According to HSE06, tellurium at the zirconium position in a-ZrO₂ (remark: this method failed its lab check; a learned potential made the glass) has a standard deviation over sites of the transition level above valence band (+2/+1) of 0.35 eV, a standard deviation over sites of the transition level above valence band (+1/0) of 0.18 eV, a standard deviation over sites of the transition level above valence band (0/-1) of 0.30 eV and a standard deviation over sites of the transition level above valence band (+2/0) of 0.25 eV.